Calculated properties

monoclinic LaSb2Se2Y3 (Pm, monoclinic), -1.5% (100) biaxial strain | PET-OMAD-S (machine-learned potential) | V/N 27 Å3/atom